Task: estimate the r2SCAN result for ZrTiSe [P4/nmm].
Answer: closest Zr–Se contact distance 2.73 Å and closest Ti–Se contact distance 2.75 Å

Q: What does r2SCAN give for Pd$_8$InTe$_2$ [C2/m]?
A: The closest Pd–Te contact distance is 2.61 Å and the closest Pd–In contact distance is 2.76 Å.

Task: estimate the r2SCAN result for Hf5CoZn4 [P4/mmm].
Answer: closest Hf–Co contact distance 2.77 Å and closest Hf–Zn contact distance 2.83 Å

Task: estimate the r2SCAN result for Mn$_2$Co$_3$Ga [Cmmm].
Answer: closest Mn–Co contact distance 2.43 Å and closest Co–Ga contact distance 2.44 Å